Computed values

- Ni2SbTe2 in P63/mmc: r²SCAN+rVV10 vib. free energy (50 K) 26 meV atom⁻¹, vib. free energy (100 K) 22 meV atom⁻¹, vib. free energy (200 K) 0.0 meV atom⁻¹, vib. free energy (298 K) -33 meV atom⁻¹, vib. free energy (600 K) -177 meV atom⁻¹, vib. free energy (1000 K) -429 meV atom⁻¹
- Ca2FeMo3O12 in I41/a: DFT-r2SCAN maximum local magnetic moment 3.53 Bohr magnetons, magnetic polarization J 0.00 T, E(lowest non-FM order) − E(FM) -4 meV per magnetic atom
- PNF2 in Cmc21, F on N's site: r²SCAN+rVV10 with HSE06 band edges (remark: further charges may be stable) unpaired electron count at charge +1 1, unpaired electron count at charge 0 0.00
- orthorhombic Pb2SSe2TeZn2 in No. 38: WC calculated lowest direct band-gap energy E_dir 1.011 eV
- CsKCoBr4 in P21/m: r²SCAN+U+rVV10 E_hull 1 meV atom⁻¹, ρ 3.84 g/cc
- Sn3Te2S in C2/c: r²SCAN+rVV10 calculated Eg 0.00 eV
- β-lead orthovanadate: DFT-r2SCAN ρ 7.01 g/cc, E_hull (compound itself excluded from the hull) -4 meV atom⁻¹, cohesive energy Ec 5.19 eV/atom
- rhombohedral Co3S8 in No. 148: DFT-r2SCAN ⟨q_Bader⟩(Co) 0.75 e, ⟨q_Bader⟩(S) -0.28 e
- tetragonal GeS4Zn2 in No. 121: DFT-r2SCAN E_f -0.73 eV/atom
- monoclinic barium disilicate in No. 15, Cr-for-Si substitution (Cr_Si), site 8f at 0.07 0.11 0.77: r²SCAN with HSE06 band edges zero-phonon line (ZPL) for hole capture at q = -1 4.38 eV, relaxation energy for hole capture in charge state -1 1.77 eV, mean phonon energy ħω for hole capture at q = -1 70 meV, lower bound on the Huang–Rhys factor S for hole capture in charge state -1 25.4, peak photon energy emitted if hole capture by the -1 charge state is radiative 2.60 eV
- hexagonal AsFr2Na in No. 194: r²SCAN+rVV10 electron DOS effective mass 0.11 m_e, effective DOS Nc (T = 300 K) 8.6e+17 per cm³, gap to the next-higher conduction band 1.31 eV, hole effective mass mp* 2.7 m_e, valence-band density-of-states effective mass 6.8 m_e, Nv at 300 K 4.5e+20 per cm³
- monoclinic C12H12Br4N2O4 in No. 15: r²SCAN+rVV10 shifted to the HSE06 gap na(589 nm) 1.75, refractive index nb at 589 nm 1.82, n(589 nm, E ⊥ ab) 1.85